Simulation summary

HoAgZrS4 (No. 74) by r2SCAN (remark: 4f levels left out) => energy above hull (E_hull) 0.0 meV atom⁻¹, mass per unit volume 4.97 g/cm^3
KCr3Se3 (No. 176) by r2SCAN => root-mean-square displacement of potassium along the c axis at 298 K 0.178 angstrom, square root of the mean-square displacement (MSD) of K along an axis normal to c at 298 K 0.154 angstrom, root-mean-square displacement of chromium along the c axis at 298 K 0.091 angstrom, square root of the mean-square displacement (MSD) of Cr along an axis normal to c at 298 K 0.112 angstrom, root-mean-square displacement of selenium along the c axis at 298 K 0.097 angstrom, square root of the mean-square displacement (MSD) of Se along an axis normal to c at 298 K 0.115 angstrom
Li6Nb2O7 (No. 2) by r²SCAN with spin–orbit coupling (remark: The undoped crystal's own electrons and holes change the coefficient by 10 μV/K or more up to 10¹⁹ per cm³ at 600 K and up to 10²⁰ at 900 K, and the second set's often at heavier doping and lower temperature too. Those values hang on the gap, and on giving electrons and holes the same relaxation time. r2SCAN usually makes a gap too narrow. HSE06 gives these bands a gap of 1.28 eV) => Seebeck coefficient α without doping (third most conductive axis, T = 300 K) -510 μV K⁻¹, Seebeck coefficient α without doping (third most conductive axis, T = 600 K) -290 μV K⁻¹, Seebeck coefficient α without doping (third most conductive axis, T = 900 K) -203 μV K⁻¹
Ca3PbH2 (No. 63), p-type carriers by r²SCAN with spin–orbit coupling (remark: The undoped crystal's own electrons and holes change the coefficient by 10 μV/K or more up to 10¹⁸ per cm³ at 300 K, up to 10¹⁹ at 600 K and up to 10²⁰ at 900 K, and the second set's often at heavier doping and lower temperature too. Those values, of which some even have their sign reversed, hang on the gap, and on giving electrons and holes the same relaxation time. r2SCAN usually makes a gap too narrow. HSE06 gives these bands a gap of 0.26 eV) => (S²σ/τ)_max at T = 300 K subject to abs(S) ≥ 100 μV/K 3.5 ×10¹⁰ W/(m K² s), (S²σ/τ)_max at T = 600 K subject to abs(S) ≥ 100 μV/K 9.0 ×10¹⁰ W/(m K² s)
FeInO3 (No. 148) by r²SCAN+U shifted to the HSE06 gap => static refractive index n(0) 2.13, high-frequency dielectric constant ε_∞ 4.53, n(589 nm) 2.21, Δn(λ → ∞) 0.056, optical birefringence at 589 nm 0.061, V_d 19
NiRh6Zn (C2/m) by r2SCAN => average Bader volume of Ni 10.3 Å3, average Bader volume of Rh 14.3 Å3, average Bader volume of Zn 10.2 Å3
Cu2ZnO4 (No. 160), T = 600 K by r2SCAN => phonon frequency below which 50% of the heat is carried 65 cm^-1, phonon frequency below which 90% of the heat is carried 186 cm^-1
Sc2ZrGe3 (301) surface (No. 63) by r2SCAN => E_vac − E_F 4.1 eV
SrPbAc2O6 (No. 146) by r2SCAN => Sr-site V_zz 5.14 ×10²¹ V/m², EFG asymmetry (Sr) 0.00, Sr quadrupolar coupling magnitude 37.9 MHz, highest ν_NQR(Sr) 6.32 MHz, Pb-site V_zz 2.99 ×10²¹ V/m², EFG asymmetry (Pb) 0.00
Cd3Te2S (No. 156) by HSE06 with spin–orbit coupling => relaxation-time-normalized electrical conductivity of the undoped crystal parallel to the a axis at 600 K 0.0033 ×10¹⁸ per Ω m s, relaxation-time-normalized electrical conductivity of the undoped crystal parallel to the a axis at 900 K 0.054 ×10¹⁸ per Ω m s, undoped conductivity σ along lattice vector c divided by scattering time τ at 600 K 0.0023 ×10¹⁸ per Ω m s, undoped conductivity σ along lattice vector c divided by scattering time τ at 900 K 0.040 ×10¹⁸ per Ω m s
ZrAgSn2 (P4/nmm) by r2SCAN => CIELAB lightness L* 80, CIELAB a* (+ red, − green) 1, CIE b* 4, CIELAB chroma C* 4
BaNi3V2O8(OH)2 (0001) surface (No. 166), terminated by a half-occupied layer of BaO2 over H, from the bulk band edges by HSE06 => valence band maximum below the vacuum level 5.9 eV
Gd2W2O9 (P-1) by r2SCAN => second-order elastic constant C44 49.3 GPa, second-order elastic constant C55 60.1 GPa, second-order elastic constant C66 59.5 GPa, second-order elastic constant C14 0.8 GPa, second-order elastic constant C15 -14.5 GPa, second-order elastic constant C16 -1.0 GPa
RbIF2 (R-3m) by r2SCAN => energy above hull (E_hull) 25 meV atom⁻¹, atomization energy per atom 2.93 eV per atom, mass per unit volume 3.61 g/cm^3, formation energy with SOC -1.989 eV per atom
Mg6GeO8 (No. 225) by HSE06 => volume per atom 10 Å³/atom
Ta6Nb (R-3) by r2SCAN => calculated E_gap with SO coupling 0.00 eV